DFT results

DFT-PBEsol predicts that TiBe2 (Fd-3m) has a net magnetic moment of 1.07 μB per formula unit.
r2SCAN+U gives Ba2V2O5 (P4/mmm, tetragonal) a net moment per formula unit of 0.00 μB.
DFT-r2SCAN gives Ca3Ag4I10 (C2/m, monoclinic) a total spin moment of 0.00 μB/formula unit.
r2SCAN+U predicts that FeTi2O6 (P42/mnm) has a total spin moment of 0.00 μB per formula unit.
DFT-r2SCAN gives Mn4Rh2As3 (Amm2) a magnetic moment of 8.58 μB per formula unit.
DFT-r2SCAN gives Mg2Co3Si (P63/mmc, hexagonal) a total magnetization of 0.00 μB per formula unit.
DFT-PBEsol predicts that Er2SbSe (R-3m, rhombohedral) (remark: another spin order may be lower) has a net magnetisation per formula unit of 5.01 Bohr magnetons.
DFT-r2SCAN gives Ba3Cr2O8 (R-3m, rhombohedral) (remark: the magnetic order is undecided) a total magnetization of 0.00 μB per formula unit.
PBE+U gives La4AgFeO8 (Cmmm, orthorhombic) a total spin moment of 0.00 μB/formula unit.
DFT-r2SCAN predicts that Pd2PtTl (I4/mmm, tetragonal) has a net moment per formula unit of 0.00 μB.
r2SCAN+U gives CaLaMo2O8 (I-4, tetragonal) a magnetic moment of 0.00 μB/formula unit.
r2SCAN+U predicts that Ti2O3 (Fddd, orthorhombic) has a total magnetization of 0.00 μB per formula unit.
r2SCAN+U predicts that LiV4O8 (Pm) has a total magnetization of 5.00 μB per formula unit.
r2SCAN+rVV10 gives SbSeS5 (P1) a magnetic moment of 0.00 μB/formula unit.
DFT-r2SCAN gives Zn3Sb2 (C2/m) a total spin moment per formula unit of 0.00 μB.
DFT-r2SCAN predicts that YScAl2C2O2 (R-3m, rhombohedral) has a magnetic moment of 0.00 μB per formula unit.
HSEsol predicts that CdSiAs2 (Pna21, orthorhombic) has a total spin moment of 0.00 μB per formula unit.
DFT-r2SCAN predicts that Be2GeCN4 (I-4, tetragonal) has a total magnetization of 0.00 μB per formula unit.
DFT-PBEsol predicts that NaLi5Zn6V5SbO24 (P1, triclinic) has a magnetic moment per formula unit of 0.00 μB.
DFT-HSE06 gives Ra2ZrO4 (I4/mmm, tetragonal) a total magnetic moment of 0.00 μB/formula unit.
rev-vdW-DF2 gives MoCo8 (I4/mmm, tetragonal) (remark: doubtful) a magnetic moment of 8.55 μB per formula unit.
HSEsol gives Cs2CuCl4 (Pnma) a total spin moment of 1.00 μB/formula unit.
DFT-r2SCAN gives TiBeGa (P63/mmc) a magnetic moment of 0.00 μB/formula unit.
DFT-r2SCAN predicts that AgSnSe2 (R-3m, rhombohedral) has a total magnetic moment of 0.00 μB per formula unit.